Crystal; Space group; Theory; Remark; Result
MnSbSiO₈; C222₁, orthorhombic; r²SCAN+rVV10; -; "ρ_calc 3.34 g/cm³; ΔE vs. competing phases 196 meV atom⁻¹; cohesive energy Ec 4.77 eV atom⁻¹"
Ta₀.₆₃Si₀.₂₄La₀.₁₃O₂.₂₅ glass; -; r²SCAN+rVV10; a learned potential made the glass; density d 6.42 g/cm³